Compound, Symmetry, Theory, Result
antifluorite lithium telluride, -, GGA-PBE, unit cell volume 276.8 Å³; number of atoms in the cell 12
CoPdNi6Ge4Si4, Cm, GGA-PBE, unit cell volume (32 atoms) 424.8 Å³
dicalcium stannide (Ca2Sn), Pnma, r²SCAN, unit cell volume (Z = 4) 384.0 Å³; volume per atom 32.00 Å³
Pd12AlSb3, P4/mmm, r²SCAN, unit cell volume (16 atoms) 253.0 Å³
HfNb2AlC2, P63/mmc, r²SCAN, unit-cell volume 166.7 Å³; number of formula units Z 2
Mg2AuZn3, R-3m, PET-OMat-S (machine-learned potential), unit-cell volume (hexagonal axes) 309.8 Å³; number of atoms in the cell 18
ScZrS2, P63/mmc, r²SCAN, volume of the unit cell (Z = 2) 143.2 Å³
Na2PbGeSe4, Cm, PET-MAD-S 1.6 (machine-learned potential), cell volume 408.4 Å³; number of formula units Z 2; volume per atom 25.52 Å³
Co2FeSi, P42/mmc, SevenNet-l3i5 (machine-learned potential), unit cell volume (16 atoms) 178.7 Å³
Ca3MgS3O, Amm2, MACE-MPA-0 (machine-learned potential), volume of the unit cell 339.3 Å³; number of formula units Z 2
InAlO3, Cc, MACE-MPA-0 (machine-learned potential), volume of the conventional unit cell (20 atoms) 310.6 Å³; volume per atom 15.53 Å³
MgZnO2, R-3m, PBE+D3(BJ), volume of the conventional unit cell (hexagonal axes) 116.0 Å³; number of formula units Z 3
YPt2SnP, P4/nmm, GGA-PBEsol, cell volume (10 atoms) 191.6 Å³
Zr3S2Se2Te2, P3m1, rVV10, volume of the conventional unit cell (Z = 1) 241.3 Å³
ScSbS3, P21/m, r2SCAN+D4, unit cell volume 233.7 Å³; number of formula units Z 2
orthorhombic cadmium diphosphide, -, PBEsol+D3(BJ), volume of the conventional unit cell (Z = 4) 265.5 Å³
YbCuSb, P63/mmc, r²SCAN, conventional cell volume 133.9 Å³; number of formula units Z 2
Ca2Ir3ZnGe4, P-4m2, r²SCAN, unit cell volume (Z = 1) 182.0 Å³
AlGa3As3Sb, Cm, HSE, unit cell volume 779.2 Å³; number of atoms in the cell 32; volume per atom 24.35 Å³
Fe2GeAs, P21/c, r²SCAN, cell volume (16 atoms) 220.8 Å³; volume per atom 13.80 Å³
Heusler Co2TiAl, -, GGA-PBEsol, unit-cell volume 191.4 Å³; number of atoms in the cell 16; volume per atom 11.96 Å³
LuRhBe, P63/mmc, r²SCAN, unit cell volume (Z = 2) 99.12 Å³; volume per atom 16.52 Å³
lithium metagermanate (Li2GeO3), Cmc21, SevenNet-l3i5 (machine-learned potential), unit-cell volume 266.3 Å³; number of atoms in the cell 24
CsW2S6, Fd-3m, GGA-PBE, volume of the conventional unit cell 2008 Å³; number of formula units Z 8
ScInWO6, P-31c, MACE-MPA-0+D3(BJ) (machine-learned potential), volume of the unit cell 220.0 Å³; number of formula units Z 2
Ag2Cu2TiTe4, I-42m, PET-MAD-S 1.6 (machine-learned potential), cell volume 480.8 Å³; number of formula units Z 2
RbGa4Ge, Pmn21, r2SCAN+rVV10, unit-cell volume (12 atoms) 286.7 Å³
RuAg, R-3m, AM05, "unit cell volume (hexagonal axes, 6 atoms) 88.43 Å³"
MgSc2Fe, P4/mmm, r2SCAN+rVV10, volume of the unit cell 76.43 Å³; number of formula units Z 1
Y3BiC6N12, R3, HSE, "volume of the unit cell (hexagonal axes, 66 atoms) 1095 Å³"
Ti4N5, I4/m, TM, unit cell volume 183.2 Å³; number of atoms in the cell 18; volume per atom 10.18 Å³
AuNiO2, P63/mmc, r²SCAN, volume of the unit cell 91.13 Å³; number of formula units Z 2